At the DFT-r2SCAN level, monoclinic CsPrSiO₄ (P2₁/m) shows an O 2p orbital occupancy per atom of 5.1 and a centroid of the occupied O 2p PDOS (E_VBM = 0) of -1.65 eV. According to r²SCAN+rVV10, a cubic PrPt₂(100)/tetragonal BaMoO₄(001) junction has a d_min (film–substrate) of 2.19 Å and an interface dipole of 0.18 eV.